DFT results

crystal	space group	theory	result
Ba₃ZrNb₂O₉	Cmmm, #65	DFT (PBE)	unit cell volume 431.9 Å³; number of atoms in the cell 30
BaIn₂S₂Se₂	Cccm, #66	DFT (PBEsol)	unit cell volume (Z = 4) 812.4 Å³
InHf₅S₈	C2/m, #12	r2SCAN meta-GGA	unit cell volume 598.9 Å³; number of atoms in the cell 28
V₆CSe₂	C2/m, #12	PET-OMat-S (machine-learned potential)	unit cell volume (18 atoms) 237.2 Å³
Fe2As2O7	C2	r2SCAN+U	unit cell volume 269.1 Å³; number of formula units Z 2
Y₂BiSbO₇	Imma, #74	PW91	unit cell volume 631.4 Å³; number of atoms in the cell 44
YBiO₃	R-3, #148	r2SCAN meta-GGA	unit cell volume (hexagonal axes, Z = 6) 463.8 Å³
Ba₃Lu₄O₉	R3, #146	r2SCAN meta-GGA	unit cell volume (hexagonal axes) 781.9 Å³; number of atoms in the cell 48; volume per atom 16.29 Å³
Ag₂Si	Immm, #71	PET-OMAD-S (machine-learned potential)	unit cell volume (6 atoms) 95.71 Å³
CaZn₂(AsO₄)₂·4H₂O	Pc, #7	r2SCAN meta-GGA	unit cell volume 542.5 Å³; number of atoms in the cell 50; volume per atom 10.85 Å³
CoPtSi4	R-3m	PET-OMat-S (machine-learned potential)	unit cell volume (hexagonal axes) 260.3 Å³; number of atoms in the cell 18; volume per atom 14.46 Å³
cubic perovskite barium tin oxide	-	AM05	unit cell volume (Z = 1) 70.30 Å³; volume per atom 14.06 Å³